Calculated properties

optB88-vdW run on rhombohedral MnPbO3 [R-3] finished: magnetic moment = 0.00 μB/formula unit
r2SCAN+rVV10 run on orthorhombic CsLaCdTe3 [Cmcm] finished: net magnetic moment = 0.00 μB/formula unit
r2SCAN+SOC run on Rb2NaCuF6 [Fm-3m] (remark: other calculations of this phase find no net moment) finished: total spin moment per formula unit = 2.00 μB
r2SCAN+rVV10 run on tetragonal Cd4TeSe2S [I-42m] finished: magnetic moment = 0.00 μB per formula unit
r2SCAN+D3 run on CsRbAu2Cl6 [I-4m2] finished: total spin moment = 0.00 μB/formula unit
r2SCAN+rVV10 run on antiperovskite La3SnC finished: total magnetic moment per formula unit = 0.00 μB
DFT-PBEsol run on trigonal ZrCu2P2 [P-3m1] finished: magnetic moment = 0.00 μB/formula unit
r2SCAN+rVV10 run on trigonal Cs2LiAlCl6 [P-3m1] finished: total magnetic moment = 0.00 μB per formula unit
DFT-PBEsol run on tetragonal ThSnSe [P4/nmm] finished: net magnetic moment = 0.00 μB/formula unit
DFT-PBEsol run on cubic Li2PtIn [F-43m] finished: magnetic moment per formula unit = 0.00 μB
DFT-r2SCAN run on VMoSi4 [P4/mmm] finished: net moment = 0.00 μB/formula unit
r2SCAN+rVV10 run on triclinic TaCO4 [P1] finished: total spin moment per formula unit = 0.00 μB
DFT-r2SCAN run on Fe2CuBe3 [P63/mmc] finished: total magnetic moment = 4.65 μB/formula unit
DFT-r2SCAN run on FeCoAs6 [C2/m] finished: net magnetisation = 0.00 μB per formula unit
PBE0 run on monoclinic Cs2Rb3Sr2Ta2O8F3 [C2/m] finished: magnetic moment per formula unit = 0.00 μB
DFT-r2SCAN run on NaHf2N3 [P-3m1] finished: total spin moment per formula unit = 0.00 μB